Calculations on YScN₂ (P4/nmm) ((2,2) superlattice) with DFT-HSE06 (remark: doubtful) yield an electron effective mass m* of 0.25 m_0.
Calculations on Ga₂Sb₂TeS₃Se₂ (P1) with rev-vdW-DF2 (remark: doubtful) yield an electron effective mass m* of 0.33 m_0.
Calculations on Rb₂PtSeS (Imm2) with r²SCAN+rVV10 yield an electron effective mass m* of 0.76 m_0.
With vdW-DF3-opt2, we obtain for cesium hexafluoroiodate(V) (CsIF₆) (R3̄) an electron effective mass m* of 2.37 m_0.
With r²SCAN+rVV10, we obtain for ZnInAlTe₄ (I4̄) an electron effective mass m* of 0.33 m_0.
Calculations on Cs₂MnAuSe₄ (Amm2) with r²SCAN+rVV10 yield an electron effective mass m* of 0.61 m_0.
With DFT-r2SCAN, we obtain for Bi₂Pd₂O₇ (Fd3̄m) an electron effective mass m* of 4.40 m_0.
With r²SCAN+U+rVV10, we obtain for CrHBr₄ (C2/c) an electron effective mass m* of 3.20 m_0.
With DFT-HSE06, we obtain for MgAs₂ (Pna2₁) an electron effective mass m* of 0.45 m_0.
Calculations on Tl2TcI4Br2 (C2/m) with r²SCAN+rVV10 yield an electron effective mass m* of 1.30 m_0.
Calculations on Pb2HfOS3 (Immm) with DFT-r2SCAN yield an electron effective mass m* of 0.24 m_0.
With r²SCAN+rVV10, we obtain for antifluorite potassium hexachloroplatinate(IV) (Fm3̄m) an electron effective mass m* of 0.65 m_0.
With DFT-HSE06, we obtain for Si₂CN₄ (Aea2) (-3% biaxial strain parallel to (010)) an electron effective mass m* of 0.85 m_0.
Calculations on HfNb(PO₄)₃ (R3c) with DFT-r2SCAN yield an electron effective mass m* of 3.30 m_0.
With r²SCAN+rVV10, we obtain for RbCaTaS4 (P21/m) an electron effective mass m* of 1.40 m_0.
Calculations on BaSr2VF8 (P2/m) with r²SCAN+U yield an electron effective mass m* of 0.63 m_0.
With mBJ, we obtain for BeHgGeSe₄ (I4̄) an electron effective mass m* of 0.18 m_0.
With DFT-r2SCAN, we obtain for Tl₂PaTaO₆ (Fm3̄m) an electron effective mass m* of 8.60 m_0.
Calculations on wurtz-stannite AgCd₂GaS₄ with TASK yield an electron effective mass m* of 0.22 m_0.
Calculations on C₁₆H₂₄Cl₂N₂O₄ (P1̄) with r²SCAN+rVV10 yield an electron effective mass m* of 20.00 m_0.
Calculations on AgBiF₄ (Pmn2₁) with AM05 yield an electron effective mass m* of 0.59 m_0.
With r²SCAN+rVV10, we obtain for C17H12ClNO (P-1) an electron effective mass m* of 11.00 m_0.
Calculations on Tl₂CaMnCl₆ (R3̄) with r²SCAN+U+rVV10 yield an electron effective mass m* of 0.75 m_0.
Calculations on Ti₃Pt₃Ge₂Si (Imm2) with r²SCAN+SOC (remark: doubtful) yield an electron effective mass m* of 0.57 m_0.